First-principles data

r²SCAN+rVV10 predicts that Li2RuBr6 (P-31m, no. 162) has a valence-band hole effective mass within the ab plane of 2.7 m0 and a c-axis hole mass mh,c of 2.3 m0.
DFT-r2SCAN gives Rb2NpF7 (C2/c) an effective mass of holes at 2° to the c-axis of 25 m0.
DFT-r2SCAN predicts that BaSrBi2O6 (P21, no. 4) has a mh* along b of 0.56 m0, a mh* along a of 0.91 m0 and a c-axis hole mass mh,c of 6.1 m0.
r²SCAN+U predicts that Sr3FeO4F (I4/mcm, no. 140) has a valence-band hole effective mass within the ab plane of 16 m0 and a c-axis hole mass mh,c of 5.8 m0.
r²SCAN+U gives CsLiUCl5 (C2/c, no. 15) a c-axis hole mass mh,c of 7.5 m0.
r²SCAN+rVV10 predicts that Ba3O2Br2 (C2/m, no. 12) has a mh* along b of 1.8 m0 and a mh* along a of 43 m0.
DFT-r2SCAN gives Mg4CdS5 (P3m1) a valence-band hole effective mass within the ab plane of 0.82 m0.
r²SCAN+U+rVV10 predicts that TlMnCrI6 (P312, no. 149) has a valence-band hole effective mass within the ab plane of 1.1 m0 and a c-axis hole mass mh,c of 0.76 m0.